Computed values

crystal & symmetry & theory & calculated band gap [eV] \\
\hline
VZnCsCl$_6$ & C2, monoclinic & HSE06 & 3.03 \\
KLi2BiCl6 & R-3 & HSE06 & 4.80 \\